ZrV2O6Br2 (space group P-3m1) / PBEsol, harmonic / upper bound over lower bound of the lowest phononic bandgap from DFT-PBEsol (taken as 1 without a gap): 1.12 / zero-point vibrational energy calculated with PBEsol: 60.1 meV per atom / vibrational contribution to the entropy at T = 298 K from DFT-PBEsol: 285 J/(mol K) / constant-volume heat capacity at 298 K (PBEsol, harmonic approximation): 218 J/(mol K)